DFT results

| crystal | space group | system | method | remark | result |
|---|---|---|---|---|---|
| USc2C3 | Immm | - | r2SCAN meta-GGA | - | V/N 14 Å3/atom |
| Nb2BC | Cmcm | - | r2SCAN meta-GGA | - | optical dielectric constant (real part, 633 nm) 11; imaginary part of the relative permittivity at 633 nm 20 |
| Hg2P2O7·2H2O | P-1 | - | r2SCAN meta-GGA | - | C11 47.7 GPa; C12 26.4 GPa; C13 29.1 GPa; C22 77.1 GPa; C23 43.2 GPa; C33 74.4 GPa |
| RhPTe | Pbca | calculated at 600 K | r2SCAN meta-GGA | - | lattice thermal conductivity κL 9.5 W/m·K; κ_lat without phonon-isotope scattering 9.8 W/m·K; κph with boundary scattering for 100 nm grains 5.9 W/m·K; phonon thermal diffusivity Dph 4.5 mm²/s; ρc_v 2.12 MJ/(m³ K); specific-heat-weighted anharmonic phonon linewidth in percent of frequency 0.66 |
| MgCu5 | P-62m | - | r2SCAN meta-GGA | - | CIELAB lightness L* 89; a* value 2; CIE b* 9; chroma in the CIE L*a*b* colour space 9 |
| Li2BaTiO4 | I-42m | ε_[001] = -0.75%, uniaxial | HSE06+BSE | - | EB of the lowest-lying direct exciton 1.636 eV; excitation energy of the lowest-lying bright excitonic state 4.924 eV; index of refraction n at a wavelength of 589 nm accounting for electron-hole attraction 2.023 |
| KAuI4 | P21/c | - | r2SCAN+rVV10 | - | C44 7.7 GPa; C55 3.2 GPa; C66 6.3 GPa; C15 -0.5 GPa; C25 -2.6 GPa; C35 -0.3 GPa |
| BeCuP | P63mc | - | r2SCAN meta-GGA | - | lowest zone-centre optic mode frequency (negative when imaginary) 42.61 cm-1 |
| C18H16N14O2Zn | P-1 | - | r2SCAN+rVV10 | - | E_above_hull 235 meV/atom; cohesive energy 4.97 eV atom⁻¹; calculated density 1.87 g/cc |
| ScAsSe3 | R3m | temperature: 300 | r2SCAN+rVV10 | - | lattice thermal conductivity κL in the c direction at 300 K from the phonon BTE with the r2SCAN functional 0.91 W/m·K |
| ZrMnIr | Imma | - | r2SCAN meta-GGA | - | net spin moment 0.0 μ_B/atom |
| ordered Ge0.5Si0.5O2 | P3121 | F dopant on an O site, growth environment most conducive to this defect, lattice site 6c (0.13, 0.72, 0.79) | r2SCAN with HSE06 band edges | - | ΔHf (EF = E_VBM + Eg/2) 0.96 eV |
| CsAuF3 | C2/m | - | r2SCAN meta-GGA | - | E_above_hull 39 meV/atom; cohesive energy 3.26 eV atom⁻¹; calculated density 6.16 g/cc; formation energy per atom including spin-orbit coupling -1.920 eV atom⁻¹ |
| HfZrO4 | P-1 | N on O's site, site 2i at 0.43 0.17 0.34 | r2SCAN with HSE06 band edges | further charges may be stable | (3+/2+) charge transition level above the VBM 1.33 eV; (3+/2+) charge transition level below the CBM 4.04 eV; (2+/+) charge transition level above the VBM 1.58 eV; (2+/+) charge transition level below the CBM 3.80 eV; (+/0) charge transition level above the VBM 1.63 eV; (+/0) charge transition level below the CBM 3.75 eV |
| SrSb2 | P21/m | - | r2SCAN+rVV10 | - | C46 2.2 GPa |
| Zr2AgIn | P4/mmm | - | PET-MAD-S 1.6 (machine-learned potential) | - | compression modulus 94 GPa |